NiRhAl (space group P3m1) was studied in MACE-MPA-0 (machine-learned potential), where its elastic constant C44 equals 66.05 GPa, its Poisson's ratio (Hill average) equals 0.316, its longitudinal speed of sound in a polycrystal equals 5.713 km/s, its transverse speed of sound in a polycrystal equals 2.964 km/s and its elastic Debye temperature equals 419.6 K.

Within PBE, NaNdSe2 (space group Fd-3m) is found to have a density of 4.85 g/cm³.

Within r²SCAN+U, BaCo2O4 (space group C2/m) is found to have a largest atomic moment of 2.72 μB, a magnetisation of 0.00 T and a lead of parallel spins over the best other order of -251 meV per magnetic atom.

Within LDA, AsGaN2 (space group P-4m2) is found to have a density of states within about 0.2 eV of the Fermi level of 0.226 states/eV per atom.